Simulation summary

hybrid DFT (HSE06) gives rhombohedral In4AlAsSb4 (R3m) a cell volume (hexagonal axes) of 976.4 Å³ and a number of atoms in the cell of 30.